DFT results

Compound & Symmetry & Case & Functional & Average volume per atom [Å3/atom] \\
\hline
TaNbPt2Pd8 & C2/m & +4.5% uniaxial strain along [100] & PBEsol & 15.2 \\